Computed values

When Ta$_{4}$Hf$_{3}$VC$_{6}$ [P1, #1] is calculated with PBEsol, the volume is 12.5 Å³/atom.
When BONH$_{2}$ [P2$_{1}$2$_{1}$2$_{1}$, #19] is calculated with HSE06+D3, the volume is 9.2 Å³/atom.
We ran r²SCAN+rVV10 on MgGa(BO$_{3}$)(CO$_{3}$) [P2/c, #13] and found that its volume is 8.8 Å³/atom.
When RhBe$_{2}$B [Pnma, #62] is calculated with r2SCAN, the volume is 8.7 Å³/atom.
When ZnInBiTe [R3m, #160] is calculated with PET-OMAD-S (machine-learned potential), the volume is 33.0 Å³/atom.
When RuPtPdSi$_{3}$ [P4mm, #99] is calculated with MACE-MPA-0 (machine-learned potential) (remark: doubtful: it relaxed to a cell whose proportions differ from the given one's by over 8%), the volume is 13.9 Å³/atom.
We ran r2SCAN on MgZrInGa [Pmmm] and found that its volume is 19.7 Å³/atom.
We ran PET-OMAD-S (machine-learned potential) on SnSiGe$_{2}$ [Pm, #6] (uniaxial [010] strain of +1%) and found that its volume is 24.9 Å³/atom.